Calculated properties

cubic antiperovskite Sr3BiN(110)/monoclinic zirconium triselenide (001) junction
functional: r²SCAN+rVV10 with HSE06 band edges
conduction offset (film less substrate): 0.376 eV

F-43m BN(110) on Fd-3m C(110)
functional: r²SCAN+rVV10 with HSE06 band edges
remark: this method missed its lab check
conduction offset (film less substrate): -1.22 eV

cubic indium phosphide (100)/cubic zinc selenide (100) junction, coincidence cell 2
functional: r²SCAN+rVV10
remark: this method missed its lab check
conduction offset (film less substrate): -0.72 eV

tetragonal copper gallium diselenide (110)/cubic zinc selenide (110) junction
functional: r²SCAN+rVV10 with HSE06 band edges
remark: this method missed its lab check
conduction offset (film less substrate): -0.25 eV